We ran r²SCAN+U on Co₃MgNiO₈ in R3̄m and found that its modulus of elasticity in shear is 63.2 GPa, its Young modulus is 159 GPa, its Poisson ratio (ν) is 0.26, its theoretical density is 4.72 g/cm³, its hydrostatic bulk modulus is 100 GPa and its universal anisotropy index A^U is 0.95.
When AlGeSbO6 in P42nm is calculated with r2SCAN meta-GGA, the modulus of elasticity in shear is 140 GPa and the Young modulus is 350 GPa.
When In₄MgMnS₈ in R3m is calculated with r2SCAN meta-GGA, the modulus of elasticity in shear is 26.8 GPa, the Young modulus is 71.6 GPa, the Poisson ratio (ν) is 0.34, the theoretical density is 4.22 g/cm³, the hydrostatic bulk modulus is 73.0 GPa and the universal anisotropy index A^U is 1.4.
When CrMn₂Ti in P4/mmm is calculated with r2SCAN meta-GGA, the modulus of elasticity in shear is 66.1 GPa, the Young modulus is 154 GPa, the Poisson ratio (ν) is 0.17, the theoretical density is 6.09 g/cm³, the hydrostatic bulk modulus is 77.0 GPa and the universal anisotropy index A^U is 0.55.
We ran r2SCAN meta-GGA on YZrMo4 in F-43m and found that its modulus of elasticity in shear is 49.5 GPa, its Young modulus is 135 GPa, its Poisson ratio (ν) is 0.37, its theoretical density is 8.24 g/cm³, its hydrostatic bulk modulus is 170 GPa and its universal anisotropy index A^U is 0.06.
When Au₂CaScSi₂ in P6̄m2 is calculated with r2SCAN meta-GGA, the modulus of elasticity in shear is 54.4 GPa, the Young modulus is 135 GPa, the Poisson ratio (ν) is 0.25, the theoretical density is 7.69 g/cm³, the hydrostatic bulk modulus is 80.4 GPa and the universal anisotropy index A^U is 0.57.
We ran r2SCAN meta-GGA on LaMg₁₁Rh in C2/m and found that its modulus of elasticity in shear is 25.4 GPa, its Young modulus is 64.4 GPa, its Poisson ratio (ν) is 0.27, its theoretical density is 2.88 g/cm³, its hydrostatic bulk modulus is 46.1 GPa and its universal anisotropy index A^U is 0.81.
When BaCuLaSe₃ in Cmcm is calculated with r²SCAN+rVV10, the modulus of elasticity in shear is 19.2 GPa, the Young modulus is 50.6 GPa, the Poisson ratio (ν) is 0.32, the theoretical density is 5.80 g/cm³, the hydrostatic bulk modulus is 46.5 GPa and the universal anisotropy index A^U is 4.5.
When Pd6AuZn in C2/m is calculated with r2SCAN meta-GGA, the modulus of elasticity in shear is 45.0 GPa, the Young modulus is 124 GPa, the Poisson ratio (ν) is 0.38, the theoretical density is 12.4 g/cm³, the hydrostatic bulk modulus is 174 GPa and the universal anisotropy index A^U is 1.7.
We ran r2SCAN meta-GGA on AlLaNPd in P4/nmm and found that its modulus of elasticity in shear is 52.1 GPa, its Young modulus is 137 GPa, its Poisson ratio (ν) is 0.31, its theoretical density is 6.80 g/cm³, its hydrostatic bulk modulus is 120 GPa and its universal anisotropy index A^U is 0.67.
When TiNb5SnTe in Pmm2 is calculated with r²SCAN+rVV10, the modulus of elasticity in shear is 68 GPa and the Young modulus is 180 GPa.
When Al₂N₄SnZn in P4̄2m is calculated with r2SCAN meta-GGA, the modulus of elasticity in shear is 98 GPa and the Young modulus is 249 GPa.